Computed values

Within r2SCAN + SOC, monoclinic Hf$_{2}$TiPd$_{4}$As$_{4}$ [Pm] (remark: The undoped crystal's own electrons and holes change the coefficient by 10 μV/K or more up to 10²⁰ per cm³ at 300 K, up to 10²¹ at 600 K and up to 10²¹ at 900 K, and the second set's often at heavier doping and lower temperature too. Those values hang on the overlap, and on giving electrons and holes the same relaxation time. r2SCAN can close a real gap. HSE06 gives these bands no gap) is found to have an electrical conductivity per relaxation time σ/τ of the undoped material in its most conductive direction at 300 K of 17 ×10¹⁸ per Ω m s, an electrical conductivity per relaxation time σ/τ of the undoped material in its most conductive direction at 600 K of 22 ×10¹⁸ per Ω m s, an electrical conductivity per relaxation time σ/τ of the undoped material in its most conductive direction at 900 K of 28 ×10¹⁸ per Ω m s, an electrical conductivity divided by relaxation time (undoped, second-best conducting axis, 300 K) of 10 ×10¹⁸ per Ω m s, an electrical conductivity divided by relaxation time (undoped, second-best conducting axis, 600 K) of 14 ×10¹⁸ per Ω m s and an electrical conductivity divided by relaxation time (undoped, second-best conducting axis, 900 K) of 17 ×10¹⁸ per Ω m s.
Within r2SCAN meta-GGA, FeRh2Ir [Cm] is found to have a magnetic moment per atom of 0.00 Bohr magnetons per atom.
tetragonal FePtSnO$_{6}$ [P4$_{2}$nm] was studied in r2SCAN+U, where its modulus of rigidity equals 84.9 GPa, its tensile modulus equals 225 GPa, its Poisson's coefficient ν equals 0.33, its volumetric mass density equals 7.66 g/cm^3, its B equals 213 GPa and its Ranganathan–Ostoja-Starzewski anisotropy index equals 2.1.
Within r2SCAN meta-GGA, monoclinic Na$_{2}$PdRh$_{2}$Se$_{6}$ [C2/m] is found to have an average QTAIM charge of Na of 0.86 e, an average QTAIM charge of Pd of 0.34 e, an average QTAIM charge of Rh of 0.38 e and an average QTAIM charge of Se of -0.47 e.
Within r2SCAN meta-GGA, hexagonal Zr$_{3}$Pd$_{2}$In$_{3}$ [P$\bar{6}$2m] is found to have a 4d-projected local density of states at the Fermi level per eV per zirconium atom of 1.25, a 4d-projected local density of states at the Fermi level per eV per palladium atom of 0.33, a 5s-projected local density of states at the Fermi level per eV per indium atom of 0.037 and a 5p-projected local density of states at the Fermi level per eV per indium atom of 0.21.
Within r2SCAN+rVV10 with HSE06 band edges, trigonal GeO$_{2}$(10$\bar{1}$1) grown on cubic RbH(110) is found to have a valence band step from RbH to GeO$_{2}$ of -2.52 eV and a conduction band step from RbH to GeO$_{2}$ of -0.988 eV.
MnFeSi [P-62m] was studied in HSEsol, where its calculated E$_{g}$ equals 0.00 eV.
Within r2SCAN meta-GGA, orthorhombic Sc$_{4}$CoPt$_{3}$ [Pmmm] is found to have a closest Sc–Co contact distance of 2.77 Å and a closest Sc–Pt contact distance of 2.82 Å.